At the r2SCAN+U level, CaNiSiO₄·H₂O (Cc) shows a calculated least direct gap of 3.57 eV.